{"formula": "Ge1 Mg2 O6 Si1", "sg": "R3, No. 146", "xc": "LDA", "conventional cell volume (hexagonal axes, 30 atoms) [Å³]": 272.3, "volume per atom [Å³]": 9.076}